Calculated properties

- Ge<sub>0.5</sub>Si<sub>0.5</sub>(001) covered by SiO<sub>2</sub>: r2SCAN with HSE06 band edges (remark: the glass was annealed by switching bonds; this method missed its lab check) valence band offset (hole barrier) 3.68 eV